DFT results

monoclinic RhGa6 [#15] by r2SCAN → unit-cell volume 469.3 Å³, number of atoms in the cell 28, volume per atom 16.76 Å³
rhombohedral Ga4SbP4As [#160] by GFN1-xTB (tight binding) → unit-cell volume (hexagonal axes) 709.5 Å³, number of atoms in the cell 30
monoclinic Ca4MgNbO6 [#12] by r2SCAN → unit cell volume (Z = 2) 301.9 Å³
triclinic TlZnI3 [#1] by r²SCAN+rVV10 → conventional cell volume (Z = 2) 393.8 Å³
cubic Dy2IrNi [#225] by r2SCAN → cell volume V (Z = 4) 308.3 Å³
hexagonal ZrTa8AlC6 [#187] by SevenNet-l3i5 (machine-learned potential) → volume of the conventional unit cell (16 atoms) 213.8 Å³
tetragonal Ag3BiS4 [#121] by PET-OMAD-S (machine-learned potential) → unit cell volume (Z = 2) 384.6 Å³
monoclinic ordered PbSi0.5Ge1.5 [#8] by HSE06 → conventional cell volume (12 atoms) 332.1 Å³